Simulation summary

AsCdCu3MnO6 (space group C2), start: HSE06
functional: spin-polarised G₀W₀@HSE06 (with r²SCAN+U's spin-orbit coupling added)
G0W0(HSE06) quasiparticle gap including SOC: 2.37 eV
exchange splitting of the conduction band minimum from G0W0 on top of HSE06 including spin-orbit coupling: 0.00 eV
offset of the lowest unoccupied d level above the conduction band edge from HSE06-based G₀W₀ including spin-orbit coupling: 3.60 eV